First-principles data

Sr2GeTe2S2 (#11) was studied in r2SCAN+SOC (remark: The undoped crystal's own electrons and holes change the coefficient by 10 μV/K or more up to 10¹⁸ per cm³ at 600 K and up to 10¹⁹ at 900 K, and the second set's often at heavier doping and lower temperature too. Those values hang on the gap, and on giving electrons and holes the same relaxation time. r2SCAN usually makes a gap too narrow. HSE06 gives these bands a gap of 0.99 eV), where its intrinsic σ/τ at 300 K equals 1.1e-05 ×10¹⁸ per Ω m s, its intrinsic σ/τ at 600 K equals 0.011 ×10¹⁸ per Ω m s and its intrinsic σ/τ at 900 K equals 0.14 ×10¹⁸ per Ω m s.
Within DFT (r2SCAN), Ce2Te7O17Br2 (#13) is found to have a heat of formation of -1.60 eV per atom.
Within DFT (r2SCAN), the 119Sn Mössbauer effect in Ti2WSn (#123) is found to have an isomer shift at Sn nuclei (CaSnO3 or SnO2 standard) of 1.61 mm/s, a ΔEQ(Sn) of 0.52 mm/s, a Vzz(Sn) of -6.33 ×10²¹ V/m² and a (Vxx − Vyy)/Vzz at the Sn site of 0.00.
AmZrO3 (#62) was studied in DFT (r2SCAN), where its conduction-band effective mass along a equals 0.68 m_0, its me* along c equals 0.84 m_0 and its b-axis electron effective mass equals 1.2 m_0.
BaYPd2Al4 (Amm2) was studied in DFT (r2SCAN), where its real part of the dielectric constant at a wavelength of 633 nm equals 0.19 and its ε″(633 nm) equals 17.
La2PtPdP2 (#187) was studied in SevenNet-l3i5 (machine-learned potential), where its VRH shear modulus G equals 36.31 GPa, its modulus of elasticity (Hill average) equals 97.94 GPa, its C11 equals 178.6 GPa, its C12 equals 112.2 GPa, its C13 equals 71.04 GPa and its C33 equals 132.4 GPa.
Within DFT (r2SCAN), BaGeBr6 (Fm-3m) is found to have a heat of formation of -1.20 eV per atom.
HfZr2NiCu2In3 (Amm2) was studied in DFT (r2SCAN), where its unscreened free-electron (Drude) plasma energy equals 2.40 eV, its lowest of the three principal unscreened plasma energies equals 1.79 eV, its lowest plasmon energy ħω_pl equals 14.08 eV, its percentage of solar radiation absorbed by an opaque slab equals 45 %, its VLT (10 nm film) equals 22 % and its width of the energy range where the principal components of Re ε differ in sign equals 0.00 eV.
La2TeS2(01-11) (#164) (terminated by S over La, from the bulk band edges) was studied in r2SCAN+rVV10, where its surface electron affinity χ equals 3.33 eV.
SrCu2 (C2/m) was studied in DFT (r2SCAN), where its DOS(EF) equals 0.49 per eV per atom.
Within r2SCAN+rVV10, Ca2HgUS6 (#146) is found to have an energy spacing of the two uppermost valence bands of 0.00 eV.
Mg4LaY (#216) was studied in WC, where its heat of formation equals -0.09 eV per atom.